Simulation summary

Calculations on CdBe3S2Se2 (R3m) with PBEsol yield a volume of the conventional unit cell (hexagonal axes) of 427.9 Å³ and a number of atoms in the cell of 24.
With r²SCAN, we obtain for ZrPt3B (Pm-3m) a volume of the conventional unit cell of 77.03 Å³, a number of atoms in the cell of 5 and a volume per atom of 15.41 Å³.
With r²SCAN, we obtain for Ti3Te (Pm-3m) a volume of the conventional unit cell (Z = 1) of 70.60 Å³.
With PBE+D3(BJ), we obtain for 3R-niobium(IV) selenide a volume of the conventional unit cell (hexagonal axes, 9 atoms) of 188.8 Å³.
Calculations on NbAg3S4 (P-43m) with PBE yield a volume of the conventional unit cell of 223.2 Å³ and a number of atoms in the cell of 8.
With r²SCAN, we obtain for PtSr2H6 (Cmce) a volume of the conventional unit cell (36 atoms) of 435.6 Å³.
With r²SCAN, we obtain for AmLi4As2 (R-3m) a volume of the conventional unit cell (hexagonal axes) of 384.1 Å³ and a number of atoms in the cell of 21.
Calculations on Pt2Ca3 (R-3) with r²SCAN yield a volume of the conventional unit cell (hexagonal axes, 45 atoms) of 1125 Å³.
Calculations on CdPb3TeSe3 (P4mm) with r²SCAN yield a volume of the conventional unit cell (8 atoms) of 235.6 Å³.
With r2SCAN0, we obtain for AlB2-type YB2 (P6/mmm) a volume of the conventional unit cell (Z = 1) of 36.18 Å³ and a volume per atom of 12.06 Å³.
With PBEsol, we obtain for rock-salt titanium(IV) carbide a volume of the conventional unit cell of 79.13 Å³ and a number of formula units Z of 4.
Calculations on VRuNiPt (Pmmm) with r²SCAN yield a volume of the conventional unit cell of 52.04 Å³ and a number of formula units Z of 1.
Calculations on ReMo2PtS8 (P3m1) with PBE+D3(BJ) yield a volume of the conventional unit cell (Z = 1) of 207.7 Å³.
Calculations on Y4Ga2N (I4/mmm) with HSE06 yield a volume of the conventional unit cell of 327.1 Å³ and a number of formula units Z of 2.
With PBEsol, we obtain for magnesium antimonate (P-31m) a volume of the conventional unit cell of 105.7 Å³ and a number of atoms in the cell of 9.
Calculations on ZnAgZr (P-6m2) with LAK yield a volume of the conventional unit cell of 56.96 Å³ and a number of formula units Z of 1.
With HSE06, we obtain for Pt4Ti3Si4 (Immm) a volume of the conventional unit cell of 330.2 Å³ and a number of formula units Z of 2.
Calculations on MgIn3 (Pm-3m) with PBE yield a volume of the conventional unit cell of 104.0 Å³ and a number of formula units Z of 1.
With r²SCAN, we obtain for In2Sc3N5 (Immm) a volume of the conventional unit cell of 237.9 Å³ and a number of formula units Z of 2.
Calculations on Hf2S3Se (P3m1) with PET-OMAD-S+D3(BJ) (machine-learned potential) yield a volume of the conventional unit cell (6 atoms) of 124.9 Å³ and a volume per atom of 20.82 Å³.
With r²SCAN, we obtain for Rh2InSn (P4/mmm) a volume of the conventional unit cell of 66.65 Å³ and a number of formula units Z of 1.
Calculations on Lu2CdTe4 (Fd-3m) with r2SCAN+rVV10 yield a volume of the conventional unit cell (Z = 8) of 1888 Å³.
With PBEsol, we obtain for RhTa (Pmma) a volume of the conventional unit cell of 61.87 Å³, a number of formula units Z of 2 and a volume per atom of 15.47 Å³.
Calculations on Cd5ZnTe2S2Se2 (Cm) with PBEsol yield a volume of the conventional unit cell of 664.9 Å³, a number of atoms in the cell of 24 and a volume per atom of 27.70 Å³.